With r2SCAN, we obtain for TaInSr₂O₆ (P2₁/c) (at 600 K) a median free path (heat carriers) of 11 nm, a median speed (heat carriers) of 2.8 km/s and a median lifetime (heat carriers) of 3.5 ps.

Calculations on ScSrAsH₂ (Cmcm) (at 600 K) with r2SCAN yield a median free path (heat carriers) of 13 nm, a median speed (heat carriers) of 2.7 km/s and a median lifetime (heat carriers) of 5.4 ps.

Calculations on K₄GeO₄ (P1̄) (at 300 K) with r2SCAN yield a median free path (heat carriers) of 5.5 nm, a median speed (heat carriers) of 2.3 km/s and a median lifetime (heat carriers) of 2.4 ps.

With r2SCAN, we obtain for Ag2AuAlF6 (C2/m) (at 300 K) a median free path (heat carriers) of 7.1 nm, a median speed (heat carriers) of 1.7 km/s and a median lifetime (heat carriers) of 3.6 ps.

With r2SCAN, we obtain for Sr2LaCu2GaO7 (Ima2) (at 300 K) a median free path (heat carriers) of 13 nm, a median speed (heat carriers) of 2.6 km/s and a median lifetime (heat carriers) of 5.8 ps.

Calculations on HoKP₄O₁₂ (C2/c) (at 300 K) with r2SCAN yield a median free path (heat carriers) of 6.4 nm, a median speed (heat carriers) of 2.3 km/s and a median lifetime (heat carriers) of 2.8 ps.

With r2SCAN, we obtain for GaIrFeHf (F4̄3m) (at 300 K) a median free path (heat carriers) of 36 nm, a median speed (heat carriers) of 2.3 km/s and a median lifetime (heat carriers) of 14 ps.

Calculations on wolframite-type MoNiO₄ (at 600 K) with r²SCAN+U yield a median free path (heat carriers) of 9.2 nm, a median speed (heat carriers) of 3.5 km/s and a median lifetime (heat carriers) of 2.5 ps.